DFT results

A C_Si center in FeSi-type ruthenium monosilicide (P2₁3) (in the growth regime where the defect forms most readily) was studied in r2SCAN with HSE06 band edges, where its formation energy with Fermi level in mid gap equals 2.53 eV. A Nd_Ca center in γ-C2S (Pnma) (4c site (0.22, 0.25, 0.49), most favorable growth conditions for this defect) was studied in r2SCAN with HSE06 band edges (remark: further charges may be stable), where its formation energy with Fermi level in mid gap equals -1.06 eV. Within r2SCAN+rVV10 with HSE06 band edges, V on Mg's site in MgCdSe2 (P-4m2) (in the growth that favours it most) is found to have a formation energy with Fermi level in mid gap of 0.71 eV. Within r2SCAN with HSE06 band edges, a V_P center in black zinc diphosphide (site 4e, (x, y, z) = (0.38, 0.57, 0.72), μ limit with the lowest defect E_form) is found to have a formation energy with Fermi level in mid gap of 2.15 eV. Within r2SCAN+rVV10 with HSE06 band edges, a F_Te center in ordered Mg₀.₅Cd₀.₅Te (Cm) (2a (0.07, 0, 0.69), allowed μi giving the lowest defect ΔHf) is found to have a formation energy with Fermi level in mid gap of 1.71 eV. Within r2SCAN with HSE06 band edges, an As_P center in cadmium tetraphosphide (CdP₄) (P2₁/c) (site 4e, (x, y, z) = (0.26, 0.21, 0.75), μ limit with the lowest defect E_form) is found to have a formation energy with Fermi level in mid gap of 0.13 eV. Substitutional vanadium on the Cd site in ordered CdTe₀.₅Se₀.₅ (I4̄2d) (in the growth regime where the defect forms most readily) was studied in r2SCAN+rVV10 with HSE06 band edges, where its formation energy with Fermi level in mid gap equals 0.99 eV. A Hᵢ center in HfMg₂O₄ (C2/m) (in the growth regime where the defect forms most readily) was studied in r2SCAN with HSE06 band edges, where its formation energy with Fermi level in mid gap equals 0.56 eV. A V_Fr center in Fr₃LuP₂O₈ (P3̄m1) (defect at 2d (1/3, 2/3, 0.23), optimal synthesis conditions for its formation) was studied in r2SCAN with HSE06 band edges (remark: further charges may be stable), where its formation energy with Fermi level in mid gap equals -0.63 eV. Within r2SCAN+rVV10 with HSE06 band edges, a Sn_Bi center in BiSbTe₃ (P2/m) (in the growth regime where the defect forms most readily) is found to have a formation energy with Fermi level in mid gap of -0.04 eV. N on O's site in MgGe2O5 (P-1) (site 2i at 0.41 0.2 0.0, in the growth that favours it most) was studied in r2SCAN with HSE06 band edges, where its formation energy with Fermi level in mid gap equals 2.64 eV. A Br_Se center in pyrite-type ruthenium diselenide (in the growth regime where the defect forms most readily) was studied in r2SCAN with HSE06 band edges, where its formation energy with Fermi level in mid gap equals 0.93 eV. Substitutional vanadium on the Ca site in AgLaCaTe₃ (P2₁/m) (in the growth regime where the defect forms most readily) was studied in r2SCAN+rVV10 with HSE06 band edges (remark: further charges may be stable), where its formation energy with Fermi level in mid gap equals 0.52 eV. Interstitial F in GaF3 (R-3c) (in the growth that favours it most) was studied in r2SCAN with HSE06 band edges, where its formation energy with Fermi level in mid gap equals 2.62 eV. Within r2SCAN+rVV10 with HSE06 band edges, a Vac_O center in VScTe₂O₈ (P2₁/c) (site 4e, (x, y, z) = (0.24, 0.57, 0.86), μ limit with the lowest defect E_form) is found to have a formation energy with Fermi level in mid gap of 0.52 eV. A V_S center in Cu₃P₄S₃Br₃ (Pnma) (4c site (0.44, 0.25, 0.38), in equilibrium with the host's decomposition products) was studied in r2SCAN with HSE06 band edges, where its formation energy with Fermi level in mid gap equals 1.17 eV. An Er_Li center in LiZn(CO₃)(OH) (Pmn2₁) (in the growth regime where the defect forms most readily) was studied in r2SCAN with HSE06 band edges (remark: further charges may be stable), where its formation energy with Fermi level in mid gap equals 3.08 eV. A Zn_Ga center in monoclinic digallium triselenide (4a (0, 0.09, 0), allowed μi giving the lowest defect ΔHf) was studied in r2SCAN with HSE06 band edges (remark: further charges may be stable), where its formation energy with Fermi level in mid gap equals 0.26 eV. Within r2SCAN+rVV10 with HSE06 band edges, a V_Te center in ordered ZnTe₀.₅Se₀.₅ (Cm) (2a (0.68, 0, 0.54), allowed μi giving the lowest defect ΔHf) (remark: further charges may be stable) is found to have a formation energy with Fermi level in mid gap of 2.50 eV. Within r2SCAN with HSE06 band edges, an In_Cd center in Sn₂ZnCdCu₄S₈ (P4̄2m) (in the growth regime where the defect forms most readily) is found to have a formation energy with Fermi level in mid gap of 0.12 eV. Within r2SCAN+rVV10 with HSE06 band edges, a Se_Te center in SnHgCu₂Te₂Se₂ (C2) (in the growth regime where the defect forms most readily) is found to have a formation energy with Fermi level in mid gap of 0.10 eV. Within r2SCAN with HSE06 band edges, a Snᵢ center in SnAl₄O₇ (Pmn2₁) (in the growth regime where the defect forms most readily) (remark: further charges may be stable) is found to have a formation energy with Fermi level in mid gap of 2.61 eV. A Lu_Ba center in Lu₂BaO₄ (Pnma) (in the growth regime where the defect forms most readily) was studied in r2SCAN with HSE06 band edges (remark: further charges may be stable), where its formation energy with Fermi level in mid gap equals -0.09 eV. Within r2SCAN with HSE06 band edges, Ga on Al's site in Zn3GaAlSe6 (R3) (in the growth that favours it most) is found to have a formation energy with Fermi level in mid gap of 0.01 eV.